Calculated properties

At the r2SCAN+rVV10 level, triclinic C16H10ClNO2 [P-1, No. 2] shows an energy above the convex hull of 273 meV per atom, a cohesion energy of 5.39 eV per atom and a crystallographic density D_x of 1.53 g cm⁻³.

At the r2SCAN+rVV10 level, monoclinic NbS2 [C2/m, No. 12] shows a current spin polarisation (positive for majority spin) of 0.00 %, a r.m.s. velocity on the Fermi surface of 3.67 10⁵ m/s, a minimum plasma energy ħω_p over all directions of 1.32 eV, a resistivity–mean free path product of 23.2 10⁻¹⁶ Ω m², a resistivity × electron MFP, best axis of 11.8 10⁻¹⁶ Ω m² and a resistivity times electron mean free path along the axis where the product is largest of 91.1 10⁻¹⁶ Ω m².

At the PET-MAD-S 1.6 (machine-learned potential) level, rhombohedral AgGaTe2 (11-20) [R3m, No. 160] (11.1 Å slab) shows a specific surface energy of 0.16 J/m2.

At the r²SCAN level, L12 Cu3Au shows a reflectivity (450 nm) of 53 %, a reflectivity (550 nm) of 64 %, a reflectivity (633 nm) of 70 % and a reflectivity (650 nm) of 71 %.